Within r²SCAN, CuRh₂Sr₃ in R3̄c, #167 is found to have a lightness (L*) of 74, an a* (CIELAB colour) of 0.00, a CIE 1976 b* coordinate of 4 and a chroma C* of 4.

In₂GeTe₄ in I4̄, #82 was studied in r2SCAN+rVV10 shifted to the HSE06 gap, where its long-wavelength limit of the optical refractive index n_∞ equals 3.26, its optical permittivity ε_opt equals 10.6, its n at 589 nm equals 3.10, its long-wavelength Δn equals 0.007, its birefringence value (Δn) at λ = 589 nm equals 0.369 and its direct absorption edge (α = 1 μm⁻¹) equals 1.68 eV.

TiNbAl in P63/mmc (+2.4% shear strain between [11-20] and [1-100]) was studied in MACE-MPA-0 (machine-learned potential), where its lowest zone-centre optic mode frequency (negative when imaginary) equals 88.94 cm^-1.

Within PBEsol, ordered Cd₀.₆Mg₀.₄S in R3m, #160 is found to have a lowest zone-centre optic mode frequency (negative when imaginary) of 31.10 cm^-1.

Within r2SCAN + SOC, Ti₃O₃N₂ in Cmcm, #63 is found to have an undoped a-axis Seebeck coefficient at 900 K of -550 uV/K, an intrinsic Seebeck coefficient along the b axis at 900 K of 623 uV/K and an undoped c-axis Seebeck coefficient at 900 K of 568 uV/K.

Within r2SCAN+rVV10 shifted to the HSE06 gap, SrCs₂H₄ in I4/mmm, #139 is found to have an ordinary index n_o at 589 nm (E ⊥ c) of 1.75 and a RI at 589 nm (along c) of 1.76.

Within r2SCAN with HSE06 band edges, a hydrogen interstitial (Hᵢ) in Bi₂Sr₄O₉ in P2₁/c, #14 (remark: further charges may be stable) is found to have a (-1/+1) CTL above the VBM of 1.99 eV and a (-1/+1) CTL below the CBM of 0.37 eV.

Within r²SCAN, Cu₅Ni₅Ca₂ in Pmmm, #47 is found to have an average Bader volume per Ca atom of 12.6 Å^3, an average Bader volume per Ni atom of 14.6 Å^3 and an average Bader volume per Cu atom of 13.7 Å^3.